DFT results

According to r2SCAN+rVV10, SbAsP₂ in R3m, no. 160 has an energy above the convex hull of 117 meV atom⁻¹, a cohesive energy of the solid of 3.13 eV per atom, a density of states at the Fermi level of 0.14 per eV per atom, an unrenormalised electronic heat capacity coefficient of 1.32 mJ/(mol K²), a D_calc of 4.78 g/cc and a heat of formation with spin-orbit effects included of 0.114 eV per atom. According to r²SCAN, NaCu(SO₄)F in C2/c, no. 15 has a heat capacity Cv at 50 K of 32.8 J/(mol K), a heat capacity Cv at 100 K of 72.0 J/(mol K), a heat capacity Cv at 200 K of 116.0 J/(mol K), a heat capacity Cv at 298 K of 141.6 J/(mol K), a heat capacity Cv at 600 K of 176.8 J/(mol K) and a heat capacity Cv at 1000 K of 190.4 J/(mol K).